Calculated properties

Crystal	System	Functional	Number of singly occupied orbitals in the +1 charge state	Number of singly occupied orbitals in the 0 charge state	Number of singly occupied orbitals in the -1 charge state
tetragonal CdP₂	Si_P, Wyckoff site 8b, x = 0.19, y = 0.71, z = 0.43	r2SCAN with HSE06 band edges	0.00	1	0.00